DFT results

Q: What does r2SCAN+rVV10 give for LiMg3InO5 (#8)?
A: The bulk modulus K is 153 GPa.

Task: estimate the r2SCAN+rVV10 result for C13H8ClCuN5O (#11).
Answer: bulk modulus K 18 GPa

Q: What does r2SCAN+rVV10 give for Y8GaP3Te4 (#166)?
A: The bulk modulus K is 73 GPa.

Q: What does r2SCAN+rVV10 give for Sr3CaS4 (#65)?
A: The bulk modulus K is 56 GPa.

Task: estimate the PBEsol result for Y5ScIr3Pd3 (#44).
Answer: bulk modulus K 125 GPa

Q: What does PBEsol give for ScZrF6 (Fm-3m)?
A: The bulk modulus K is 92 GPa.

Q: What does r2SCAN give for La2FeTe (#166)?
A: The bulk modulus K is 43 GPa.

Task: estimate the r2SCAN+D3 result for half-Heusler HfNiSn.
Answer: bulk modulus K 143 GPa

Task: estimate the r2SCAN result for TmAu3 (#139).
Answer: bulk modulus K 122 GPa

Q: What does r2SCAN give for Co2Pd (Pnma)?
A: The bulk modulus K is 192 GPa.

Task: estimate the HSE06 result for Ba2PbSrO4 (#65).
Answer: bulk modulus K 84 GPa

Task: estimate the r2SCAN result for NbV4Ga3 (#229).
Answer: bulk modulus K 132 GPa

Task: estimate the MACE-MPA-0 (machine-learned potential) result for Co2HfSiGe (I4mm) (1 + 1 superlattice).
Answer: bulk modulus K 165 GPa

Q: What does r2SCAN give for V5Ni4Pt (#123)?
A: The bulk modulus K is 206 GPa.

Task: estimate the r2SCAN result for AgCd2AlTe4 (#121).
Answer: bulk modulus K 44 GPa

Task: estimate the PBEsol result for Mg6RuIn2 (#189).
Answer: bulk modulus K 49 GPa

Task: estimate the r2SCAN+rVV10 result for Rb2PtI6 (Fm-3m).
Answer: bulk modulus K 16 GPa

Q: What does r2SCAN give for TaMoB (#63)?
A: The bulk modulus K is 287 GPa.

Q: What does r2SCAN give for Ta4Nb3Rh (#123)?
A: The bulk modulus K is 205 GPa.

Task: estimate the r2SCAN result for Nd2MoC2 (#136).
Answer: bulk modulus K 130 GPa

Q: What does r2SCAN give for Ni2AuIn4 (#166)?
A: The bulk modulus K is 92 GPa.

Task: estimate the r2SCAN result for CaScAlSiO6 (#5).
Answer: bulk modulus K 118 GPa

Task: estimate the r2SCAN+rVV10 result for Sb8S3 (#166).
Answer: bulk modulus K 38 GPa

Q: What does PBEsol give for HfZr4N (C2/c)?
A: The bulk modulus K is 121 GPa.

Task: estimate the r2SCAN+rVV10 result for (O2)BiF6 (#2).
Answer: bulk modulus K 20 GPa

Task: estimate the r2SCAN result for AlTi3O6 (#13).
Answer: bulk modulus K 235 GPa

Q: What does r2SCAN give for rock-salt LuN?
A: The bulk modulus K is 186 GPa.

Q: What does r2SCAN give for Rb4MgF6 (#167)?
A: The bulk modulus K is 31 GPa.

Task: estimate the MACE-MPA-0 (machine-learned potential) result for Cs2RbIrO6 (Fm-3m).
Answer: bulk modulus K 26 GPa

Q: What does r2SCAN give for IrZn3 (#59)?
A: The bulk modulus K is 154 GPa.

Task: estimate the PBEsol result for Cs3H2F (P-3m1).
Answer: bulk modulus K 14 GPa

Task: estimate the r2SCAN result for Hf4CuSi4 (C2/m).
Answer: bulk modulus K 161 GPa